Simulation summary

[hybrid DFT (HSE06)] 3C-silicon carbide in F4̄3m, No. 216, substitutional oxygen on the carbon site paired with a hydrogen interstitial: binding energy Eb (isolated defects minus complex) for (O_C–Hᵢ)••• from O_C•• + Hᵢ• = -0.81 eV, binding energy Eb (isolated defects minus complex) for (O_C–Hᵢ)• from O_C•• + Hᵢ′ = 1.81 eV
[DFT (r2SCAN)] molybdenite (molybdenum disulfide) in P6₃/mmc, No. 194, substitutional selenium on the sulfur site paired with the sulfur vacancy (remark: Se_S–v_S(-1) has its parts in two layers): binding energy Eb (isolated defects minus complex) for (Se_S–V_S)′ from Se_S× + V_S′ = 0.02 eV
[PBE0] alpha-alumina in R3̄c, No. 167, substitutional silicon on the aluminum site paired with the aluminum vacancy (remark: Si_Al–v_Al(+2) can rearrange into a lower defect; the host may rearrange around Si_Al–v_Al(+2); Si_Al–v_Al can rearrange into a lower defect; the host may rearrange around v_Al(+1); v_Al can rearrange into a lower defect): binding energy Eb (isolated defects minus complex) for (Si_Al–V_Al)•• from Si_Al• + V_Al• = 0.10 eV
[PBE0] ordered Hf₀.₅Zr₀.₅O₂ in Pc, No. 7, substitutional strontium on the hafnium site paired with substitutional tungsten on the hafnium site, an ordered alloy (remark: some electrons of Sr_Hf–W_Hf(-5) may be the host's own; Sr_Hf–W_Hf(-5) may not be converged; some electrons of W_Hf(-3) may be the host's own): binding energy Eb (isolated defects minus complex) for (Sr_Hf–W_Hf)′′′′′ from Sr_Hf′′ + W_Hf′′′ = -0.47 eV
[PBE0] C-type scandium oxide, substitutional silicon on the scandium site paired with the scandium vacancy (remark: the host may rearrange around Si_Sc–v_Sc(+1)): binding energy Eb (isolated defects minus complex) for (Si_Sc–V_Sc)• from Si_Sc• + V_Sc× = 1.11 eV
[PBE0] wurtzite ZnO in P63mc, Ag on Zn's site next to interstitial Li: binding energy Eb (isolated defects minus complex) for (Ag_Zn–Liᵢ)• from Ag_Zn× + Liᵢ• = 0.30 eV, binding energy Eb (isolated defects minus complex) for (Ag_Zn–Liᵢ)× from Ag_Zn′ + Liᵢ• = 0.83 eV
[DFT (r2SCAN)] α-quartz GeO2 in P3121, vacancy of Ge next to interstitial H (remark: v_Ge–H_i(-3) may not be converged; v_Ge–H_i can rearrange into a lower defect; v_Ge(-4) may not be converged; v_Ge can rearrange into a lower defect): binding energy Eb (isolated defects minus complex) for (V_Ge–Hᵢ)′′′ from V_Ge′′′′ + Hᵢ• = 3.99 eV
[hybrid DFT (HSE06)] Si₂N₂O (disilicon dinitride oxide) in Cmc2₁, No. 36, oxygen-on-nitrogen antisite paired with a hydrogen interstitial (remark: the host may rearrange around O_N–H_i(-2)): binding energy Eb (isolated defects minus complex) for (O_N–Hᵢ)′′ from O_N′ + Hᵢ′ = 0.35 eV